Computed values

Compound, Symmetry, Case, Method, Remark, "Formation energy (charge 0, Fermi level at VBM) [eV]", "Formation energy (charge -1, Fermi level at VBM) [eV]", "Formation energy (charge -2, Fermi level at VBM) [eV]"
θ-Al2O3, C2/m, "interstitial O, in the growth that favours it most", r2SCAN with HSE06 band edges, further charges may be stable, 3.57, 6.76, 10.17